Simulation summary

According to r2SCAN meta-GGA, LuZnSn₂ (P4/nmm, No. 129) has a shear modulus of 30.9 GPa, a Young's modulus of 80.9 GPa, a Poisson coefficient of 0.31, a calculated density of 8.91 g/cc, a bulk modulus of 69.3 GPa and an A^U of 0.42.
According to r²SCAN+rVV10, ZnGa2Se4 (P21/m) has a shear modulus of 20 GPa and a Young's modulus of 52 GPa.
At the r2SCAN meta-GGA level, V₁₂RuSi₃ (Pmmm, No. 47) shows a shear modulus of 98.5 GPa, a Young's modulus of 256 GPa, a Poisson coefficient of 0.30, a calculated density of 6.40 g/cc, a bulk modulus of 215 GPa and an A^U of 0.04.
At the r2SCAN meta-GGA level, Nd₂Ni₂In (P4/mbm, No. 127) shows a shear modulus of 32.7 GPa, a Young's modulus of 85.9 GPa, a Poisson coefficient of 0.31, a calculated density of 8.04 g/cc, a bulk modulus of 76.7 GPa and an A^U of 0.56.
At the r2SCAN meta-GGA level, CoV₂Se₄ (C2/m, No. 12) shows a shear modulus of 44 GPa and a Young's modulus of 109 GPa.
At the r2SCAN meta-GGA level, LaB₄ (lanthanum tetraboride) (P4/mbm, No. 127) shows a shear modulus of 161 GPa, a Young's modulus of 368 GPa, a Poisson coefficient of 0.14, a calculated density of 5.39 g/cc, a bulk modulus of 173 GPa and an A^U of 0.03. Measurements on it find a density of 5.392 g/cm³ (X-ray density).
At the r2SCAN meta-GGA level, TiTa2Nb2 (R-3m) shows a shear modulus of 47 GPa and a Young's modulus of 129 GPa.
According to r²SCAN+U, La3Fe2O10 (C2/m) has a shear modulus of 46.6 GPa, a Young's modulus of 124 GPa, a Poisson coefficient of 0.33, a calculated density of 5.94 g/cc, a bulk modulus of 122 GPa and an A^U of 1.3.
According to r2SCAN meta-GGA, V₄Mo₃Ru (Pmmm, No. 47) has a shear modulus of 101 GPa, a Young's modulus of 267 GPa, a Poisson coefficient of 0.32, a calculated density of 8.76 g/cc, a bulk modulus of 247 GPa and an A^U of 0.54.
At the r²SCAN+rVV10 level, VTeSe (C2/m) shows a shear modulus of 14.7 GPa, a Young's modulus of 38.6 GPa, a Poisson coefficient of 0.31, a calculated density of 6.01 g/cc, a bulk modulus of 28.8 GPa and an A^U of 4.5.
At the r2SCAN meta-GGA level, Mg₄CdO₅ (I4/m, No. 87) shows a shear modulus of 105 GPa and a Young's modulus of 258 GPa.
At the r2SCAN meta-GGA level, Sc₂TiIn (Cmcm, No. 63) shows a shear modulus of 41.4 GPa, a Young's modulus of 105 GPa, a Poisson coefficient of 0.26, a calculated density of 4.81 g/cc, a bulk modulus of 73.6 GPa and an A^U of 0.17.
According to r²SCAN+rVV10, BaLaSb₂Se₆ (P2₁/c, No. 14) has a shear modulus of 20.6 GPa, a Young's modulus of 52.0 GPa, a Poisson coefficient of 0.26, a calculated density of 5.82 g/cc, a bulk modulus of 35.3 GPa and an A^U of 0.77.
According to r2SCAN meta-GGA, Mg₃Sn(CO₃)₄ (R32, No. 155) has a shear modulus of 44.9 GPa, a Young's modulus of 118 GPa, a Poisson coefficient of 0.31, a calculated density of 3.43 g/cc, a bulk modulus of 100 GPa and an A^U of 1.2.
At the r2SCAN meta-GGA level, Zr₂RhGa₈ (P4/mmm, No. 123) shows a shear modulus of 48.4 GPa, a Young's modulus of 127 GPa, a Poisson coefficient of 0.31, a calculated density of 7.52 g/cc, a bulk modulus of 112 GPa and an A^U of 0.10.
According to r2SCAN meta-GGA, Cu₃In₇ (Im-3m, No. 229) has a shear modulus of 14.3 GPa, a Young's modulus of 39.9 GPa, a Poisson coefficient of 0.40, a calculated density of 7.89 g/cc, a bulk modulus of 64.6 GPa and an A^U of 0.22.